{"compound": "Ba5LaTh25P32", "space_group": "P2/m", "method": "DFT-r2SCAN", "unit cell volume [Å³]": 1727, "number of formula units Z": 1, "volume per atom [Å³]": 27.41}
{"compound": "LuScO3", "space_group": "P3m1, no. 156", "method": "WC", "cell volume [Å³]": 58.72, "number of formula units Z": 1}
{"compound": "SbP4TaO10", "space_group": "Pc, no. 7", "method": "DFT-r2SCAN", "cell volume V (32 atoms) [Å³]": 467.2, "volume per atom [Å³]": 14.60}
{"compound": "β-TaNO", "space_group": "P21/c, no. 14", "method": "SevenNet-0 (machine-learned potential)", "unit cell volume (12 atoms) [Å³]": 131.0}